Au3Ba2GeIn4 (P-4m2, No. 115) | r2SCAN | formation energy relative to the convex hull 29 meV atom⁻¹ | energy of cohesion 3.38 eV/atom | DOS(E_F) 0.54 per eV per atom | bare Sommerfeld coefficient 12.8 mJ/(mol K²) | density 8.79 g/cm³ | ΔE_f with SOC -0.610 eV/atom
CrNiIr6 (P4/mmm) | r2SCAN | formation energy relative to the convex hull 40 meV atom⁻¹ | energy of cohesion 6.46 eV/atom | DOS(E_F) 0.80 per eV per atom | bare Sommerfeld coefficient 15.12 mJ/(mol K²) | density 19.23 g/cm³ | ΔE_f with SOC -0.105 eV/atom
Ca13Mg2 (P-1, No. 2) | r2SCAN | formation energy relative to the convex hull 31 meV atom⁻¹ | energy of cohesion 2.03 eV/atom | DOS(E_F) 1.13 per eV per atom | bare Sommerfeld coefficient 39.9 mJ/(mol K²) | density 1.57 g/cm³
Nb2CrMn5B2 (P4/mbm) | r2SCAN | formation energy relative to the convex hull 127 meV atom⁻¹ | energy of cohesion 4.70 eV/atom | DOS(E_F) 0.57 per eV per atom | bare Sommerfeld coefficient 13.4 mJ/(mol K²) | density 7.53 g/cm³
CaSc2Ni3 (P4/mmm) | r2SCAN | formation energy relative to the convex hull 100 meV atom⁻¹ | energy of cohesion 4.32 eV/atom | DOS(E_F) 0.63 per eV per atom | bare Sommerfeld coefficient 8.94 mJ/(mol K²) | density 5.01 g/cm³
MnNa2O6Ru (P2_1/c, No. 14) | r2SCAN+U | formation energy relative to the convex hull 98 meV atom⁻¹ | DOS(E_F) 0.34 per eV per atom | bare Sommerfeld coefficient 8.0 mJ/(mol K²) | density 4.87 g/cm³
millerite-type nickel selenide (NiSe) | r2SCAN | formation energy relative to the convex hull 12 meV atom⁻¹ | energy of cohesion 3.93 eV/atom | DOS(E_F) 0.37 per eV per atom | bare Sommerfeld coefficient 1.74 mJ/(mol K²) | density 7.12 g/cm³; vs experimental value: density = 7.22 g/cm³ (mäkinenite (γ), calculated from X-ray cell); NiSe (phase not stated): cohesive energy = 3.77 eV per atom (heats of formation)
As4Pd4Ti2Zr (Pm, No. 6) | r2SCAN | formation energy relative to the convex hull 2 meV atom⁻¹ | energy of cohesion 4.71 eV/atom | DOS(E_F) 0.16 per eV per atom | bare Sommerfeld coefficient 4.1 mJ/(mol K²) | density 8.02 g/cm³